First-principles data

ZnAt2 in C2/c, #15
functional: PET-MAD-S 1.6+D3(BJ) (machine-learned potential)
cell volume V (Z = 4): 470.4 Å³

In3AlAs3P in R3m, #160
functional: DFT (PBEsol)
cell volume V (hexagonal axes): 626.9 Å³
number of formula units Z: 3

ScCo6Ge4 in P-6m2, #187
functional: r2SCAN meta-GGA
cell volume V (11 atoms): 142.0 Å³

ZrNiSi2 in Cmcm
functional: r2SCAN meta-GGA
cell volume V: 232.4 Å³
number of atoms in the cell: 16